Computed values

1. Hg2(AsO4)F [C2/c, no. 15], Si incorporated on the As sublattice: r2SCAN with HSE06 band edges (remark: further charges may be stable) ZPL (e⁻ capture at q = 0) 1.47 eV, relaxation energy for electron capture in charge state 0 0.90 eV, average phonon energy for electron capture in charge state 0 52 meV, lower bound on the HR factor for electron capture at charge 0 17.3, classical barrier for nonradiative electron capture in the 0 charge state 0.09 eV
2. CsRbPtH2 [R3m, no. 160], Pt monovacancy: r2SCAN+rVV10 with HSE06 band edges ZPL (e⁻ capture at q = +1) 1.87 eV, relaxation energy for electron capture in charge state +1 1.26 eV
3. RbAuSe [Cmcm, no. 63], N incorporated on the Se sublattice: r2SCAN+rVV10 with HSE06 band edges zero-phonon line energy E_ZPL for capture of a hole by the defect with charge -1 1.69 eV, reorganization energy for hole capture by the q = -1 defect 0.30 eV, mean energy of the phonons coupled to hole capture by a centre of charge -1 17 meV, Huang–Rhys factor (lower bound) for hole capture in the -1 charge state 17.0, classical barrier ΔE_b for non-radiative hole capture in the -1 charge state 1.64 eV, vertical emission energy for radiative hole capture by the -1 state 1.40 eV
4. HgBeTe2 [I-42d], interstitial Hg: r2SCAN+rVV10 with HSE06 band edges (remark: further charges may be stable) zero-phonon line energy E_ZPL for capture of a hole by the defect with charge 0 0.96 eV, reorganization energy for hole capture by the q = 0 defect 0.20 eV, mean energy of the phonons coupled to hole capture by a centre of charge 0 26 meV, Huang–Rhys factor (lower bound) for hole capture in the 0 charge state 7.8, classical barrier ΔE_b for non-radiative hole capture in the 0 charge state 0.72 eV, vertical emission energy for radiative hole capture by the 0 state 0.76 eV